DFT results

| Crystal | Symmetry | Theory | Reflectance (450 nm) [%] | Reflectance (550 nm) [%] | Reflectance (633 nm) [%] | Reflectance (650 nm) [%] |
|---|---|---|---|---|---|---|
| NP2V4 | Pbam, orthorhombic | r²SCAN | 52 | 57 | 59 | 59 |
| BaGe2Mg2 | I4/mmm, tetragonal | r²SCAN | 50 | 48 | 48 | 49 |
| zeta-C3V4 | - | r²SCAN | 54 | 54 | 58 | 59 |
| Ca7Ga3N2 | Cmmm, orthorhombic | r²SCAN | 36 | 37 | 37 | 39 |
| AgPt6Sb | Fm-3m, cubic | r²SCAN | 58 | 61 | 59 | 60 |
| Au3Cu4Zn | Immm, orthorhombic | r²SCAN | 53 | 67 | 78 | 80 |
| Ir3Ta2Ti | Cmmm, orthorhombic | r²SCAN | 56 | 51 | 47 | 47 |
| BaNi6P2 | P4/mmm | r²SCAN | 46 | 54 | 58 | 58 |
| stannite Cu2GeHgTe4 | I-42m, tetragonal | r²SCAN+rVV10 | 35 | 32 | 35 | 34 |
| Ba3ScTe5 | P63/mcm, hexagonal | r²SCAN+rVV10 | 30 | 28 | 24 | 23 |
| Al5IrPtSr | Imm2, orthorhombic | r²SCAN | 48 | 51 | 62 | 63 |
| Ag5AuIn2 | Pbam | r²SCAN | 73 | 80 | 84 | 85 |